DFT results

Compound & Space group & Case & Functional & Unit cell dimension b [Å] & Lattice constant c [Å] & Crystal density [g/cc] & Mean NN distance [Å] & Smallest first-neighbour distance of hydrogen [Å] & Distance from hydrogen to the furthest atom in its first coordination sphere [Å] \\
\hline
C2H2N2S & #62 & at 4 GPa & r2SCAN+D3(BJ) & 5.666 & 5.716 & 1.832 & 1.189 & 1.014 & 1.019 \\